First-principles data

r²SCAN predicts that Ho$_2$Ni$_2$In in Cmmm has a first-neighbor distance r(Ni–Ni) of 2.40 Å, a minimum Ho–Ni interatomic distance of 2.78 Å and a minimum Ni–In interatomic distance of 2.82 Å.